DFT results

[PET-OMat-S (machine-learned potential)] Ca3Ag2Sn in P4/mmm: unit cell volume = 159.3 Å³, number of atoms in the cell = 6
[r²SCAN] orthorhombic HoGeSi in Cmcm, orthorhombic: unit cell volume = 245.0 Å³, number of atoms in the cell = 12
[MACE-MPA-0 (machine-learned potential)] Al2PAs in F-43m: unit cell volume = 1404 Å³, number of formula units Z = 16, volume per atom = 21.94 Å³
[r²SCAN] tetragonal BaRh8Ga6Bi2 in P4/mmm, tetragonal: unit-cell volume = 296.1 Å³, number of atoms in the cell = 17, volume per atom = 17.42 Å³